{"compound": "orthorhombic CuAuBrI", "space_group": "#25", "method": "PET-OMAD-S (machine-learned potential)", "unit cell volume [Å³]": 108.6, "number of formula units Z": 1, "volume per atom [Å³]": 27.14}
{"compound": "Al3Te5", "space_group": "P21", "method": "r²SCAN", "conventional cell volume (32 atoms) [Å³]": 1111}
{"compound": "rhombohedral Ta₄Pt", "space_group": "#166", "method": "MS1", "volume of the conventional unit cell (hexagonal axes) [Å³]": 254.6, "number of atoms in the cell": 15}
{"compound": "TaVSi2P2", "space_group": "P4mm", "method": "BEEF-vdW", "volume of the unit cell [Å³]": 85.49, "number of formula units Z": 1, "volume per atom [Å³]": 14.25}
{"compound": "tetragonal FeMn₂PtNi₄", "space_group": "#99", "method": "PBE", "unit cell volume (8 atoms) [Å³]": 99.30}
{"compound": "hexagonal ScHf₃Ti₂", "space_group": "#189", "method": "rev-vdW-DF2", "conventional cell volume (6 atoms) [Å³]": 124.3}
{"compound": "delta-NbNi₃", "method": "HSE06", "volume of the conventional unit cell (Z = 2) [Å³]": 95.52, "volume per atom [Å³]": 11.94}
{"compound": "orthorhombic Ru₂PtNi", "space_group": "#47", "method": "PBEsol", "unit-cell volume (4 atoms) [Å³]": 52.39, "volume per atom [Å³]": 13.10}
{"compound": "orthorhombic BaTm₂CuO₅", "space_group": "#62", "method": "PBE+D3", "unit cell volume [Å³]": 475.2, "number of formula units Z": 4, "volume per atom [Å³]": 13.20}
{"compound": "tetragonal ZrPd₅Zn₄", "space_group": "#123", "method": "SevenNet-0 (machine-learned potential)", "remark": "doubtful: it relaxed to a cell whose proportions differ from the given one's by over 8%", "conventional cell volume [Å³]": 153.9, "number of formula units Z": 1}
{"compound": "marcasite-type OsP₂", "method": "PBE", "volume of the unit cell (6 atoms) [Å³]": 89.70}
{"compound": "Nb3Ru", "space_group": "Pm-3n", "method": "r2SCAN+rVV10", "conventional cell volume [Å³]": 134.9, "number of atoms in the cell": 8}
{"compound": "orthorhombic LaCo₂SbAs", "space_group": "#42", "method": "PBEsol", "cell volume [Å³]": 362.7, "number of atoms in the cell": 20}
{"compound": "tetragonal HfTaSe", "space_group": "#129", "method": "r2SCAN+rVV10", "unit cell volume [Å³]": 119.2, "number of atoms in the cell": 6}
{"compound": "orthorhombic In₃AlP₃Sb", "space_group": "#25", "method": "vdW-DF2", "unit cell volume (8 atoms) [Å³]": 233.8}
{"compound": "tetragonal ordered Na₀.₅K₀.₅Cl", "space_group": "#123", "method": "r²SCAN", "unit cell volume [Å³]": 108.6, "number of atoms in the cell": 4}